orthorhombic Ge2Ru (#58), in the PtGe2 lattice / HSE06 / calculated Eg (direct): 0.828 eV